DFT results

According to r2SCAN, TaN [P-62m] has a conventional cell volume of 68.16 Å³ and a number of atoms in the cell of 6.
According to PBEsol, Ga2NSb [Cm] has a conventional cell volume of 445.4 Å³ and a number of formula units Z of 6.
At the vdW-DF2 level, LaNi2SbC [Cmcm] shows a conventional cell volume (Z = 4) of 381.2 Å³.
At the r2SCAN+rVV10 level, AsP [P3m1] shows a conventional cell volume (2 atoms) of 46.84 Å³ and a volume per atom of 23.42 Å³.
According to PBEsol, Ca2TiMnO6 [P4/mmm] (remark: not the ground state) has a conventional cell volume (Z = 1) of 108.3 Å³.
At the GFN1-xTB (tight binding) level, In4P3Sb [Amm2] shows a conventional cell volume of 451.5 Å³ and a number of atoms in the cell of 16.
At the r2SCAN0 level, Eu2ZnGe2OS6 [P-42_1m] shows a conventional cell volume (24 atoms) of 544.8 Å³.
According to r2SCAN, In2Ga3O6N [R3m] has a conventional cell volume (hexagonal axes) of 414.7 Å³ and a number of atoms in the cell of 36.
At the r2SCAN level, ZnBeO2 [Pna2_1] shows a conventional cell volume (16 atoms) of 144.5 Å³.
According to HSE06, VTaO4 [F222] (remark: not the ground state) has a conventional cell volume (24 atoms) of 291.1 Å³.
According to r2SCANh, Cu16Zn8GeSi8Te15S16 [P1] has a conventional cell volume of 1392 Å³, a number of formula units Z of 1 and a volume per atom of 21.75 Å³.
According to HSE06, CdF2 [P4_2/mnm] has a conventional cell volume (6 atoms) of 93.00 Å³.